DFT results

| formula | space group | functional | result |
|---|---|---|---|
| Au5Al | Cmmm | r²SCAN | volume of the conventional unit cell 204.1 Å³; number of atoms in the cell 12 |
| WSSe | R3m | rev-vdW-DF2 | volume of the conventional unit cell (hexagonal axes) 174.6 Å³; number of formula units Z 3 |
| tetragonal zircon BiVO4 | I41/amd | AM05 | volume of the conventional unit cell (Z = 4) 352.7 Å³; volume per atom 14.69 Å³ |
| Sc3Al2InN6 | C2/m | MACE-MPA-0 (machine-learned potential) | volume of the conventional unit cell 261.6 Å³; number of atoms in the cell 24 |
| Hf4AsSnN2 | P-6m2 | OFR2 | volume of the conventional unit cell (Z = 1) 125.6 Å³ |
| Hf2Fe2Al | Cmmm | r²SCAN | volume of the conventional unit cell (Z = 2) 165.5 Å³ |
| Hf2SnTiO8 | I-42m | WC | volume of the conventional unit cell 262.2 Å³; number of atoms in the cell 24 |
| La2PtAu2 | C2/m | r²SCAN | volume of the conventional unit cell 506.6 Å³; number of formula units Z 4; volume per atom 25.33 Å³ |
| Ti6Mo2CuNi3 | I4mm | GGA-PBEsol | volume of the conventional unit cell (Z = 2) 336.2 Å³; volume per atom 14.01 Å³ |
| PbSnCdSe3 | Imm2 | r²SCAN | volume of the conventional unit cell (Z = 2) 320.6 Å³ |
| PdAg2I6 | P-31m | r²SCAN | volume of the conventional unit cell 288.3 Å³; number of atoms in the cell 9; volume per atom 32.03 Å³ |
| Li3AgBr2 | I4/mmm | GGA-PBEsol | volume of the conventional unit cell 237.9 Å³; number of formula units Z 2; volume per atom 19.83 Å³ |
| Hf2TaRu | P4/mmm | PET-MAD-S 1.6 (machine-learned potential) | volume of the conventional unit cell 73.61 Å³; number of atoms in the cell 4 |
| MAX-phase Ti2GeC | - | vdW-DF2 | volume of the conventional unit cell (Z = 2) 114.4 Å³ |
| Ni4SnSiO8 | F-43m | rigid-ion Morse (force field) | volume of the conventional unit cell 589.9 Å³; number of formula units Z 4 |
| Ac2SbH3 | C2/m | r²SCAN | volume of the conventional unit cell 509.0 Å³; number of formula units Z 4 |
| Ba2GeSiN4 | I-4 | optB88-vdW | volume of the conventional unit cell (16 atoms) 249.3 Å³ |
| InBN2 | P3m1 | PW91 | volume of the conventional unit cell (4 atoms) 43.51 Å³; volume per atom 10.88 Å³ |
| Ag2CdI4 | P-42m | PET-MAD-S 1.6 (machine-learned potential) | volume of the conventional unit cell 267.0 Å³; number of formula units Z 1 |
| HAlSeO5 | C2/c | SevenNet-0+D3(BJ) (machine-learned potential) | volume of the conventional unit cell 341.5 Å³; number of atoms in the cell 32 |
| Cd2STe | Pmn21 | r²SCAN | volume of the conventional unit cell 239.5 Å³; number of formula units Z 2 |
| Cr2BiTe6 | P-31m | GGA-PBEsol | volume of the conventional unit cell (Z = 1) 246.4 Å³ |
| Ga2TeSe | P6_3mc | rev-vdW-DF2 | volume of the conventional unit cell (8 atoms) 223.1 Å³ |
| Co2ZnSi | Fm-3m | r²SCAN | volume of the conventional unit cell 173.1 Å³; number of atoms in the cell 16 |